Simulation summary

| Formula | Space group | Method | Result |
|---|---|---|---|
| C₂GeSi₅ | Pmm2 | HSE06 | unit cell volume 121.0 Å³; number of atoms in the cell 8 |
| Ba2CeThN4 | P2/m | r2SCAN | unit cell volume 154.6 Å³; number of atoms in the cell 8 |
| gahnite (ZnAl₂O₄) | - | PET-OMat-S+D3(BJ) (machine-learned potential) | unit cell volume 536.3 Å³; number of atoms in the cell 56; volume per atom 9.576 Å³ |
| Mn₆Al₂GaSi₃ (manganese aluminum gallium silicide) | Immm | MACE-MPA-0 (machine-learned potential) | unit cell volume 298.7 Å³; number of atoms in the cell 24 |